## Cu3Au-type PtNi₃
DFT (PBEsol) results
volume of the conventional unit cell (Z = 1): 46.70 Å³

## CrRh₂Pd intermetallic (R3̄m, rhombohedral)
r2SCAN meta-GGA results
unit cell volume (hexagonal axes, 12 atoms): 166.6 Å³
volume per atom: 13.88 Å³

## LiSnCl3 (Pm)
SevenNet-l3i5 (machine-learned potential) results
cell volume: 154.1 Å³
number of atoms in the cell: 5
volume per atom: 30.82 Å³

## hafnium tin selenide HfSnSe₃ (P2₁/m, monoclinic)
r²SCAN+rVV10 results
conventional cell volume (Z = 2): 268.3 Å³